Calculated properties

r²SCAN gives Na1 P2 Rh1 Tc1 [I-4m2] a N(EF) of 0.54 per eV per atom.

r²SCAN gives Au1 Ca2 Cu1 [Amm2] a N(EF) of 0.55 per eV per atom.

r²SCAN gives Ag3 Ca3 Ga1 [C2/m] a N(EF) of 0.60 per eV per atom.

r²SCAN predicts that B1 La2 Ni1 Pt6 [R-3m] has a N(EF) of 0.39 per eV per atom.

r²SCAN+rVV10 predicts that Ce1 Cl8 Na2 Sn1 [P2/m] has a N(EF) of 0.59 per eV per atom.

r²SCAN predicts that Al1 Ta1 [Cmcm] has a N(EF) of 0.47 per eV per atom.

r²SCAN predicts that Ti3Te3S [P21/m] has a N(EF) of 0.44 per eV per atom.

r²SCAN+rVV10 predicts that La2 Pd2 Te1 [P4/mbm] has a N(EF) of 0.31 per eV per atom.

r²SCAN gives Au1 V7 [I4/mmm] a N(EF) of 0.68 per eV per atom.

r²SCAN gives Cr1 Ir6 Nb1 [P-6m2] a N(EF) of 0.59 per eV per atom.

r²SCAN gives Bi6SbO12 [R-3] a N(EF) of 0.49 per eV per atom.

r²SCAN+rVV10 gives Pd1 Rh3 Se8 [C2/m] a N(EF) of 0.48 per eV per atom.

r²SCAN predicts that Ag1 Au1 La2 [Pm] has a N(EF) of 0.65 per eV per atom.

r²SCAN predicts that P1 Ru1 Zn1 [Pnma] has a N(EF) of 0.31 per eV per atom.

r²SCAN gives Gd1 In1 Ni1 [P-62m] a N(EF) of 0.61 per eV per atom.

r²SCAN gives Ga1 Si1 Sr1 [P6₃/mmc] a N(EF) of 0.34 per eV per atom.

r²SCAN predicts that MgCr2Pd9 [P4/mmm] has a N(EF) of 1.15 per eV per atom.

r²SCAN gives Sc2ZnIn5 [Amm2] a N(EF) of 0.42 per eV per atom.

r²SCAN gives Ca5CuIn4 [P4/mmm] a N(EF) of 0.48 per eV per atom.

r²SCAN gives Ru2 Sn1 Ti1 [P4/mmm] a N(EF) of 0.022 per eV per atom.

r²SCAN predicts that Ge2 Zn1 Zr1 [P4/nmm] has a N(EF) of 0.14 per eV per atom.

r²SCAN predicts that Ge1 Ho1 Ir1 [Pnma] has a N(EF) of 0.31 per eV per atom.

r²SCAN gives MnAuGa [P-6m2] a N(EF) of 0.33 per eV per atom.

r²SCAN+rVV10 predicts that Ba2 Bi3 Pd4 Sb1 [P-4m2] has a N(EF) of 0.50 per eV per atom.

r²SCAN gives SrAuGe [Pmmm] a N(EF) of 0.45 per eV per atom.

r²SCAN gives Ga3 Ru1 Sc3 Si2 [P-62m] a N(EF) of 0.23 per eV per atom.

r²SCAN gives Sc1 Ta1 Ti2 [P4/mmm] a N(EF) of 1.10 per eV per atom.

r²SCAN gives Mn2 Pt9 Sn1 [P4/mmm] a N(EF) of 0.70 per eV per atom.

r²SCAN predicts that Al1 Nb5 Ta6 [Immm] has a N(EF) of 1.12 per eV per atom.

r²SCAN gives HfTa5C5 [C2/m] a N(EF) of 0.28 per eV per atom.

r²SCAN predicts that SrCaB12 [Fm-3m] has a N(EF) of 0.012 per eV per atom.

r²SCAN predicts that Ca3 Ir6 P5 [Pmmn] has a N(EF) of 0.33 per eV per atom.